Within DFT-r2SCAN, ZnBeSe2 [Pna21, orthorhombic] (remark: signs depend on the cell's orientation) is found to have an ionic contribution to the Pockels coefficient r33 of -0.34 pm/V, an ionic contribution to the Pockels coefficient r23 of -0.05 pm/V, an ionic contribution to the Pockels coefficient r42 of 0.05 pm/V, an ionic contribution to the Pockels coefficient r51 of 0.00 pm/V and an ionic contribution to the Pockels coefficient r13 of 0.12 pm/V.

Within DFT-r2SCAN, CaCu(CO3)2 [P-1, triclinic] is found to have an effective DOS N_v (T = 300 K) of 1.1e+20 per cm³, a separation of the two highest valence bands in the VBM spin channel of 0.71 eV and a splitting between the highest spin-up and highest spin-down valence states of 0.17 eV.

Within r2SCAN+U shifted to the HSE06 gap, CsTi(SO4)2 [P-1, triclinic] is found to have a n at 589 nm along the indicatrix axis 45° from the crystallographic c axis of 1.64, a RI at 589 nm (vibration direction 50° from a) of 1.64 and a refractive index at 589 nm for light polarized at 31° to b of 1.66.

Ta2MoTe6 [C2/m, monoclinic] was studied in r2SCAN+rVV10, where its average volume per atom equals 27.0 Å3/atom.

Within r2SCAN+U, Cs2NaCrO4 [P21, monoclinic] is found to have a formation energy of -2.01 eV atom⁻¹.

The point defect Er_Ta in β-tantalum oxynitride [P21/c, monoclinic] (under the most favorable growth conditions for the defect) was studied in r2SCAN with HSE06 band edges, where its formation energy at the VBM for charge state +4 equals 1.99 eV, its formation energy at the VBM for charge state +3 equals 3.50 eV, its formation energy at the VBM for charge state +2 equals 3.43 eV, its formation energy at the VBM for charge state +1 equals 4.12 eV and its formation energy at the VBM for charge state -2 equals 7.09 eV.

The point defect Si_Cu in Cu2SiSeS2 [Imm2, orthorhombic] was studied in r2SCAN with HSE06 band edges (remark: further charges may be stable), where its zero-phonon line energy E_ZPL for capture of a hole by the defect with charge 0 equals 1.04 eV, its lattice reorganization energy λ (h⁺ capture, initial q = 0) equals 0.35 eV, its average phonon energy ⟨ħω⟩ for hole trapping at a defect of charge 0 equals 25 meV, its lower bound on the HR factor for hole capture at charge 0 equals 14.3, its classical activation barrier to radiationless hole capture at a centre of charge 0 equals 0.34 eV and its emission peak energy for radiative hole capture in charge state 0 equals 0.69 eV.

RbCo2PdBr8 [P-1, triclinic] was studied in r2SCAN+U+rVV10, where its absolute value of eQV_zz/h at the cobalt nucleus equals 13.2 MHz and its highest nuclear quadrupole resonance frequency of cobalt equals 2.70 MHz.

FeCoBe8AlSi [R3m, rhombohedral] was studied in Meep, on r2SCAN with the gap of HSE06, where its polarization extinction ratio (PER) of the wire grid at 365 nm equals 54.7 dB and its TM transmittance of the wire-grid polarizer at 365 nm equals 55 %.

YbClF [P4/nmm, tetragonal] (for T = 600 K) was studied in DFT-r2SCAN, where its cubic anharmonic force as a percentage of the harmonic force at classical thermal displacements equals 26, its % of heat-carrying phonon scattering from 4ph processes equals 15 and its percentage of κ_lat carried by phonon coherences equals 11.

O-vacancy-assisted migration of O-site N in rocksalt magnesium oxide (+1 charge state) was studied in DFT-r2SCAN (remark: this method missed its lab check), where its E_mig for diffusion in three dimensions equals 2.52 eV.

Within DFT-r2SCAN, Mg3Pd2Sn2 [C2/m, monoclinic] is found to have a spectral extent of optical hyperbolicity of 0.00 eV and a mean imaginary dielectric constant ε₂ due to interband transitions at wavelengths of 800 to 2500 nm of 26.